ZnCd3S2Te2 in Cm; PET-MAD-S 1.6+D3(BJ) (machine-learned potential); cell volume V: 442.5 Å³; number of formula units Z: 2
α-Sn in Fd-3m; GGA-PBEsol; unit cell volume (8 atoms): 278.3 Å³; volume per atom: 34.79 Å³
Y5Al2As in I4/mcm; r²SCAN; cell volume: 818.9 Å³; number of formula units Z: 4
cobalt chloride (CoCl2) in Fd-3m; r2SCAN+U; unit cell volume (48 atoms): 1030 Å³; volume per atom: 21.46 Å³
Ca2SnS3 in Immm; PET-OMAD-S (machine-learned potential); unit cell volume: 276.1 Å³; number of atoms in the cell: 12
CoCu3 in Cmmm; SevenNet-0 (machine-learned potential); unit cell volume: 93.19 Å³; number of formula units Z: 2; volume per atom: 11.65 Å³
ordered CdS0.5Te0.5 in P4/mmm; GGA-PBEsol; unit cell volume (4 atoms): 94.59 Å³
W3MoN6 in P63/mcm; GGA-PBEsol; unit cell volume (20 atoms): 212.6 Å³
fcc lanthanum trihydride; r²SCAN; unit-cell volume (16 atoms): 173.0 Å³
CsTb2Ag3Te5 in Cmcm; r2SCAN+rVV10; volume of the conventional unit cell (Z = 4): 1360 Å³
Bi2ScAlO6 in R3; MACE-MPA-0 (machine-learned potential); volume of the conventional unit cell (hexagonal axes, 30 atoms): 388.0 Å³
LiCrSi2O6 pyroxene in C2/c; r2SCAN+rVV10; volume of the unit cell (40 atoms): 404.0 Å³
rhenium dioxide (ReO2) in Pbcn; GGA-PBE; cell volume: 127.3 Å³; number of atoms in the cell: 12
K4SnS4 in P-43m; PET-MAD-S 1.6 (machine-learned potential); cell volume V: 273.6 Å³; number of atoms in the cell: 9
VSb2 in I4/mcm; r2SCAN+rVV10; volume of the conventional unit cell (12 atoms): 237.7 Å³
AgZrPO5 in C2/c; r²SCAN; conventional cell volume (32 atoms): 425.8 Å³; volume per atom: 13.30 Å³
BaCuZnAl in R3m; vdW-DF; cell volume (hexagonal axes, Z = 3): 300.1 Å³
K4CaAs2 in P-4m2; r²SCAN; volume of the conventional unit cell (Z = 1): 219.0 Å³; volume per atom: 31.29 Å³
Mg4STe3 in R3m; DFT-LDA; unit cell volume (hexagonal axes, 24 atoms): 721.7 Å³; volume per atom: 30.07 Å³
KAuSe in Cmcm; MS2; conventional cell volume: 356.1 Å³; number of atoms in the cell: 12
wurtzite gallium phosphide in P63mc; GGA-PBEsol; unit-cell volume (Z = 2): 80.25 Å³; volume per atom: 20.06 Å³
cesium manganese chloride (CsMnCl3) in R-3m; r2SCAN+U; cell volume (hexagonal axes): 1282 Å³; number of atoms in the cell: 45
Cr3S4 in R-3; mBEEF; cell volume V (hexagonal axes): 679.3 Å³; number of atoms in the cell: 42
Zr5AlSiC3 in R3m; SevenNet-l3i5 (machine-learned potential); unit cell volume (hexagonal axes): 486.3 Å³; number of atoms in the cell: 30; volume per atom: 16.21 Å³